Computed values

tetragonal Sr2CrWO6 (space group I4/mmm, no. 139) by r2SCAN meta-GGA → magnetic moment 2.0 μB/formula unit
ScFeNiSi2 (space group I-4m2) by r2SCAN meta-GGA → magnetic moment 0.00 μB per formula unit
triclinic KAsSe2 (space group P-1, no. 2) by r2SCAN+rVV10 → magnetic moment 0.00 μB/formula unit
Li2Ca8O9 (space group P-3m1) by r2SCAN meta-GGA → magnetic moment 0.00 μB per formula unit
Cr5BSi3 (space group P63/mcm) by DFT (PBE) → net magnetic moment 3.35 μB per formula unit
tetragonal Fe4Al (space group I4/m, no. 87) by WC → net magnetic moment 8.19 μB per formula unit
orthorhombic CrFI2 (space group Immm, no. 71) by HSE06 hybrid DFT (remark: another spin order may be lower) → net magnetic moment 3.0 μB per formula unit
orthorhombic Ti2GeSi3 (space group Amm2, no. 38) by r2SCAN meta-GGA → magnetic moment per formula unit 0.00 μB